Computed values

| Compound | Space group | Method | zz component of the Sr electric-field-gradient tensor in its principal axis system [×10²¹ V/m²] | Sr quadrupolar asymmetry parameter ηQ | abs(CQ) for Sr [MHz] | Frequency of the uppermost Sr NQR line [MHz] | zz component of the Bi electric-field-gradient tensor in its principal axis system [×10²¹ V/m²] | Bi quadrupolar asymmetry parameter ηQ |
|---|---|---|---|---|---|---|---|---|
| SrBi | P4/mmm | r²SCAN+rVV10 | 4.13 | 0.00 | 30.5 | 5.08 | 77.0 | 0.00 |